{"compound": "hafnium indium carbide MAX phase", "method": "PBEsol", "cell volume V [Å³]": 137.8, "number of atoms in the cell": 8, "volume per atom [Å³]": 17.22}
{"compound": "Na4CsH5", "space_group": "R-3m", "method": "r2SCAN", "cell volume V (hexagonal axes) [Å³]": 504.9, "number of formula units Z": 3}
{"compound": "Au2Al3Bi", "space_group": "P-3m1", "method": "r2SCAN", "cell volume V (12 atoms) [Å³]": 251.3}
{"compound": "BeB2O4", "space_group": "Cc", "method": "r2SCAN", "cell volume V (Z = 8) [Å³]": 397.0, "volume per atom [Å³]": 7.090}
{"compound": "Ti2N2FBr", "space_group": "Pmm2", "method": "PBE+D3(BJ)", "cell volume V [Å³]": 88.92, "number of formula units Z": 1}
{"compound": "AuInTe2", "space_group": "P1", "method": "PET-OMAD-S (machine-learned potential)", "cell volume V [Å³]": 237.1, "number of formula units Z": 2}
{"compound": "TiRu3B2", "space_group": "Pm", "method": "r2SCAN", "cell volume V [Å³]": 479.2, "number of formula units Z": 7}
{"compound": "Mg3GeN3", "space_group": "R-3", "method": "PBEsol", "cell volume V (hexagonal axes, Z = 6) [Å³]": 556.2}